First-principles data

We ran r²SCAN+U on Mn2Ti3Nb(PO4)6 (R3) and found that its unit cell volume (hexagonal axes) is 1379 Å³, its number of formula units Z is 3 and its volume per atom is 12.77 Å³.

When CuTe2S (Cm) is calculated with PET-MAD-S 1.6 (machine-learned potential), the unit cell volume is 193.6 Å³ and the number of atoms in the cell is 8.